crystal  symmetry  theory  remark  result
Cu2 Hf3 Ir4 Zr3  C2/m, no. 12  DFT (r2SCAN)  -  unit-cell volume 416.7 Å³; number of formula units Z 2
As2 Ga3 P1  I-4m2, no. 119  PBE+D3  -  unit-cell volume 269.5 Å³; number of atoms in the cell 12; volume per atom 22.45 Å³
As1 H7 Li2 N2  P1, no. 1  vdW-DF3-opt2  -  unit-cell volume (Z = 1) 125.3 Å³
Co1 Cu12 Pt1  R-3, no. 148  EAM (force field)  not the ground state  unit-cell volume (hexagonal axes) 490.1 Å³; number of formula units Z 3
La1 Mg2 Ni1  Cmcm, no. 63  DFT (PBEsol)  -  unit-cell volume 345.6 Å³; number of atoms in the cell 16
Au1 Sb1 Sn8  C222, no. 21  DFT (PBEsol)  -  unit-cell volume 545.9 Å³; number of formula units Z 2; volume per atom 27.30 Å³
Fe5Co4Pd  P4/mmm  MACE-MPA-0 (machine-learned potential)  -  unit-cell volume 121.6 Å³; number of atoms in the cell 10
magnesium dibromide (MgBr2)  P-3m1, no. 164  r2SCAN0  -  unit-cell volume 83.49 Å³; number of formula units Z 1; volume per atom 27.83 Å³
KLaTi2O6  Fm-3m  DFT (PBEsol)  -  unit-cell volume (Z = 4) 469.7 Å³; volume per atom 11.74 Å³
Ba8 S15 Sn4  Pca21, no. 29  RPBE  -  unit-cell volume 6860 Å³; number of atoms in the cell 216; volume per atom 31.76 Å³
InGaAl2P4  Amm2  GFN1-xTB (tight binding)  -  unit-cell volume (16 atoms) 363.8 Å³; volume per atom 22.74 Å³
As3 Ga2 Tl1  I-4m2, no. 119  DFT (LDA)  -  unit-cell volume (Z = 2) 294.1 Å³
S4 Si1 Sr2  P21, no. 4  r2SCANh  -  unit-cell volume (Z = 2) 356.4 Å³
Ba1 O3 Tc1  Pm-3m, no. 221  DFT (r2SCAN)  -  unit-cell volume (5 atoms) 65.60 Å³
Li1 Na1 O1  Cmmm, no. 65  DFT (PBEsol)  -  unit-cell volume (Z = 4) 151.0 Å³
YPdGe2  R-3m  WC  -  unit-cell volume (hexagonal axes, Z = 3) 225.0 Å³
Ge1 In2 S4 Sn1  P2/m, no. 10  DFT (PBEsol)  -  unit-cell volume 172.5 Å³; number of formula units Z 1; volume per atom 21.56 Å³
Hf3 N8 Nb1 Zr3  R-3m, no. 166  DFT (r2SCAN)  -  unit-cell volume (hexagonal axes) 550.8 Å³; number of atoms in the cell 45; volume per atom 12.24 Å³
RbNiPO4  R-3  r2SCAN+U  -  unit-cell volume (hexagonal axes) 599.8 Å³; number of atoms in the cell 42
B2 N1 Sb1  Amm2, no. 38  PBE+D3(BJ)  -  unit-cell volume (Z = 2) 108.7 Å³; volume per atom 13.58 Å³
H2 Rb1 Tl1  P4/mmm, no. 123  DFT (PBEsol)  -  unit-cell volume 77.85 Å³; number of atoms in the cell 4; volume per atom 19.46 Å³
Ga1 In1 Se3  Cmc21, no. 36  r2SCAN+rVV10  -  unit-cell volume 533.0 Å³; number of formula units Z 4; volume per atom 26.65 Å³
Co4 Ge4 Hf1 Ta1  Cmmm, no. 65  DFT (PBEsol)  -  unit-cell volume (Z = 2) 274.4 Å³
Pt3 Ru3 W2  P-6m2, no. 187  SOGGA  -  unit-cell volume (8 atoms) 114.0 Å³
titanium trisulphide (TiS3)  P21/m, no. 11  OFR2  -  unit-cell volume 148.6 Å³; number of atoms in the cell 8
P1 Te1 Y2  C2/m, no. 12  hybrid DFT (HSE06)  -  unit-cell volume 205.1 Å³; number of atoms in the cell 8
beryllium telluride (BeTe)  R-3m, no. 166  r2SCAN+rVV10  -  unit-cell volume (hexagonal axes, Z = 6) 282.5 Å³
Cr4MnAl2  I4/mmm  DFT (r2SCAN)  -  unit-cell volume (Z = 2) 188.4 Å³; volume per atom 13.46 Å³
Sr2HfPbO6  Fm-3m  MACE-MPA-0+D3(BJ) (machine-learned potential)  -  unit-cell volume 584.7 Å³; number of atoms in the cell 40; volume per atom 14.62 Å³
Co2 Cu2 Sb4 Ti3  R-3m, no. 166  DFT (r2SCAN)  -  unit-cell volume (hexagonal axes) 604.9 Å³; number of formula units Z 3
Ta3V3Se4  Amm2  vdW-DF3-opt1  -  unit-cell volume (20 atoms) 353.8 Å³
Cu2 S1 Se1 Te1 Zr1  C2/m, no. 12  PET-OMAD-S+D3(BJ) (machine-learned potential)  -  unit-cell volume 493.9 Å³; number of formula units Z 4